Calculated properties

1. monoclinic K<sub>2</sub>LiYb<sub>3</sub>S<sub>6</sub> (space group C2/m): HSE06 unit cell volume (Z = 2) 587.6 Å³
2. tetragonal Ba<sub>3</sub>Pd<sub>2</sub>Ag<sub>4</sub>Ge<sub>6</sub> (space group I4/mmm): r2SCAN unit cell volume 672.3 Å³, number of formula units Z 2
3. trigonal CrWN<sub>2</sub> (space group P-3m1): PBE (remark: doubtful) unit cell volume 36.95 Å³, number of formula units Z 1
4. monoclinic LiAcNpO<sub>5</sub> (space group C2/c): r2SCAN unit cell volume 484.2 Å³, number of formula units Z 4